Simulation summary

According to r2SCAN, Ti$_{2}$TaV$_{3}$C$_{4}$ (space group P$\bar{3}$m1, No. 164) (under 16 GPa) has a net spin moment of 0.22 Bohr magnetons per atom.
According to r2SCAN+rVV10, ScAl$_{3}$(BO$_{3}$)$_{4}$ (space group R32, No. 155) has a net spin moment of 0.00 Bohr magnetons per atom.
According to r2SCAN, LiLa4RhO8 (space group Cmmm) has a net spin moment of 0.00 Bohr magnetons per atom.
At the r2SCAN+U level, CoCrF$_{6}$ (space group P$\bar{1}$, No. 2) shows a net spin moment of 0.12 Bohr magnetons per atom.